Formula & Space group & Functional & Remark & Result \\
\hline
CaSr$_2$GeO & No. 123 & SG4 & - & highest zone-centre vibration of the computed cell 375.2 cm⁻¹ \\
GaAlS$_2$Te & No. 9 & r2SCAN+D4 & - & highest zone-centre vibration of the computed cell 450.1 cm⁻¹; energy of mixing from Ga2S2Te and Al2S2Te in the I41md structure 0.861 meV/atom \\
RhKTeSe & No. 160 & DFT-PBEsol & - & highest zone-centre vibration of the computed cell 218.0 cm⁻¹; energy of mixing from KRhSe2 and KRhTe2 in the R-3m structure 5.615 meV/atom \\
NbLuO$_4$ & No. 13 & DFT-PBEsol & - & highest zone-centre vibration of the computed cell 794.1 cm⁻¹ \\
ordered Na$_{0.5}$Li$_{1.5}$BeTe$_{1.5}$S$_{0.5}$ & No. 8 & hybrid DFT (HSE06) & - & highest zone-centre vibration of the computed cell 558.0 cm⁻¹ \\
ordered Sr$_{0.5}$Ca$_{0.5}$NiSi & No. 99 & PET-OMat-S (machine-learned potential) & doubtful: it relaxed to a cell whose proportions differ from the given one's by over 8% & highest zone-centre vibration of the computed cell 341.7 cm⁻¹ \\
Ca$_2$BaI$_6$ & No. 162 & DFT-PBEsol & - & highest zone-centre vibration of the computed cell 189.0 cm⁻¹ \\
Na$_4$KRbH$_6$ & No. 12 & r2SCAN+D4 & - & highest zone-centre vibration of the computed cell 947.4 cm⁻¹; energy of mixing from KNa2H3 and RbNa2H3 in the Immm structure 1.705 meV/atom \\
CsPSO2 & Immm & DFT-PBEsol & - & highest zone-centre vibration of the computed cell 1205 cm⁻¹ \\
Mg3CdSe4 & P-43m & DFT (r2SCAN) & - & highest zone-centre vibration of the computed cell 303.0 cm⁻¹; energy of mixing from MgSe and CdSe in the F-43m structure 0.784 meV/atom \\